Task: estimate the r2SCAN+rVV10 result for orthorhombic KAgNpTe3 [Cmcm].
Answer: electron density of states mass 10 m_e, effective density of conduction states at 300 K 8.1e+20 per cm³, distance to the next conduction band of its spin 0.00 eV, hole mass 1.7 m_e, hole density of states mass 4.4 m_e and effective density of valence states at 300 K 2.3e+20 per cm³

Q: What does hybrid DFT (HSE06) give for tetragonal Th2IrH3O2 [I4mm]?
A: The computed band gap is 0.00 eV.

Q: What does r2SCAN + spin-orbit coupling give for monoclinic CsRbAg2HfSe4 [P2]?
A: The valence spin splitting is 15 meV, the valence spin splitting coefficient α is 0.08 eV Å and the conduction spin splitting is 0.00 meV.

Q: What does DFT (r2SCAN) give for monoclinic VMnSi4 [C2/m]?
A: The quadrupole coupling size (Mn) is 12.9 MHz and the highest NQR line (Mn) is 3.60 MHz.

Q: What does DFT (r2SCAN) give for orthorhombic FeCo14Ir [Amm2]?
A: The field gradient Vzz (Fe) is -2.59 ×10²¹ V/m² and the field gradient's asymmetry (Fe) is 0.56.

Task: estimate the DFT (r2SCAN) result for SrYCuSeS2 [Cmcm].
Answer: nearest neighbours (Cu–S) 2.31 Å, nearest neighbours (Cu–Se) 2.48 Å, nearest neighbours (Y–S) 2.75 Å and nearest neighbours (Sr–S) 3.07 Å

Q: What does DFT (r2SCAN) give for tetragonal BaBi2Ta2O9 [I4/mmm] (remark: has imaginary modes)?
A: The electronic permittivity is 5.57, the refractive index is 2.36, the birefringence is 0.104, the reflectance below the gap is 0.164, the electronic polarisability is 27.7 Å³ per formula unit and the highest polar longitudinal frequency is 791 cm-1.

Task: estimate the DFT (r2SCAN) result for rhombohedral Mg2ZrCo9 [R-3m].
Answer: density 7.12 g/cm³

Task: estimate the r2SCAN with HSE06 band edges result for In vacancy in CaIn2S4 [Cccm].
Answer: transition level above valence band (-1/-2) 1.52 eV, transition level below conduction band (-1/-2) 1.58 eV, transition level above valence band (-2/-3) 1.72 eV and transition level below conduction band (-2/-3) 1.39 eV

Task: estimate the DFT (r2SCAN) result for hexagonal In2AlP3 [P63mc].
Answer: volume 23.9 Å³ per atom

Q: What does HSE06 + spin-orbit coupling give for GaN/In0.125Al0.4375Ga0.4375N on GaN(0001)?
A: The electron barrier from the first layer into the second is 0.113 eV, the computed first layer's gap is 3.223 eV and the computed second layer's gap is 3.548 eV.

Q: What does DFT (r2SCAN) give for monoclinic Ca2NiP2 [C2/m]?
A: The elastic constant (C46) is -4.7 GPa.

Task: estimate the hybrid DFT (HSE06) result for NaCu(SO4)F [C2/c].
Answer: computed least direct gap 4.39 eV

Task: estimate the DFT (r2SCAN) result for cubic CaZr3N4 [Pm-3m].
Answer: volume 12.4 Å³ per atom

Task: estimate the r2SCAN+rVV10 result for tetragonal Ag2CdSiTe4 [I-4].
Answer: bulk modulus 47 GPa

Task: estimate the r2SCAN+U, scaled to measurement result for hexagonal MgS [P63/mmc].
Answer: energy of Mn²⁺'s emission from r2SCAN+U 1.81 eV